Simulation summary

compound; functional; remark; result
La(111) deposited on Ta2C(01−12); r2SCAN+rVV10; -; "W_sep 3.00 J/m^2; interfacial work of adhesion (bounded above by 2γ of the metal) 1.70 J/m^2; wetting angle θ 0 deg; interface spacing 2.18 angstrom"
C2/m CuAl(001) on P4/nmm CaHCl(001); r2SCAN+rVV10; this method failed a lab check: work of separation; W_sep 0.41 J/m^2
film of cubic GaAs(110) on monoclinic ZrMo2O8(001); r2SCAN+rVV10; -; "W_sep 0.55 J/m^2; shortest interfacial contact distance 2.09 angstrom; interface dipole 0.08 eV"
film of orthorhombic MoP2(010) on cubic Ta(110); r2SCAN+rVV10; -; "W_sep 3.82 J/m^2; shortest interfacial contact distance 2.41 angstrom; ΔΦ (MoP2 relative to Ta) 0.03 eV"
film of cubic Pt(111) on monoclinic Y2SiO5(11-1); r2SCAN+rVV10; this method failed a lab check: work of separation; W_sep 1.24 J/m^2
Fm-3m ZrO2(111) on F-43m BP(111)B, fit 2; r2SCAN+rVV10; -; "W_sep 1.67 J/m^2; shortest interfacial contact distance 1.60 angstrom; interface dipole -1.98 eV"
film of tetragonal NbRu(101) on rhombohedral PdCoO2(01-12); r2SCAN+rVV10; -; "W_sep 3.45 J/m^2; shortest interfacial contact distance 2.00 angstrom; ΔΦ (NbRu relative to PdCoO2) -0.598 eV"
film of tetragonal SrNb4O6(001) on monoclinic Li3TaO4(001); r2SCAN+rVV10; this method failed a lab check: work of separation; W_sep 1.99 J/m^2
CuPd(110) deposited on anatase-type TiO2(101); r2SCAN+rVV10; this method failed a lab check: a work of adhesion's change between two substrates; "W_sep 0.99 J/m^2; interfacial work of adhesion (bounded above by 2γ of the metal) 0.99 J/m^2; wetting angle θ 120 deg"
film of cubic LaTe(100) on cubic LaBi(100); r2SCAN+rVV10; -; "W_sep 1.34 J/m^2; shortest interfacial contact distance 3.25 angstrom; ΔΦ (LaTe relative to LaBi) -1.08 eV"
film of orthorhombic La3TaO7(001) on orthorhombic GdGaO3(001); r2SCAN+rVV10; -; "W_sep 1.86 J/m^2; shortest interfacial contact distance 2.03 angstrom"
film of hexagonal AlN(0001)A on orthorhombic Zn2SnO4(101) [spinel (111)]; r2SCAN+rVV10; -; "W_sep 4.61 J/m^2; shortest interfacial contact distance 1.80 angstrom; interface dipole -0.257 eV"